First-principles data

NaTeO₃ (space group R3, No. 146)
functional: DFT-r2SCAN
total magnetic moment per formula unit: 0.00 μB

Ca4Ir7As6 (space group Im-3m)
functional: DFT-r2SCAN
magnetic moment per formula unit: 0.00 μB

TiMoS3Te (space group P3m1)
functional: DFT-PBEsol
magnetic moment: 0.00 μB/formula unit

LiScGe (space group P4/nmm)
functional: DFT-r2SCAN
net magnetic moment: 0.00 μB/formula unit

NaUO₂(CO₃) (space group Pmn2₁, No. 31)
functional: r2SCAN+U
total magnetic moment per formula unit: 0.00 μB

CaCoO₂ (space group Fd-3m, No. 227)
functional: DFT-r2SCAN
total magnetic moment: 3.0 μB per formula unit

TaVSn₂Se₈ (space group P-1, No. 2)
functional: r2SCAN+D3(BJ)
remark: another spin order may be lower
total magnetic moment per formula unit: 1.84 μB

CaNi₅ (space group P6/mmm, No. 191)
functional: DFT-r2SCAN
total spin moment: 2.6 μB/formula unit

gamma′-Fe4C (space group Pm-3m)
functional: DFT-r2SCAN
magnetic moment: 10.64 μB/formula unit

LuTaN₂ (space group P6₃/mmc, No. 194)
functional: DFT-r2SCAN
net magnetic moment: 0.00 μB/formula unit

CdAuS₂ (space group C2/m, No. 12)
functional: DFT-r2SCAN
magnetic moment per formula unit: 0.00 μB

Sc₁₅Hf₆Hg₄Cd₂B₃₆ (space group C2/m, No. 12)
functional: DFT-r2SCAN
magnetic moment: 0.00 μB/formula unit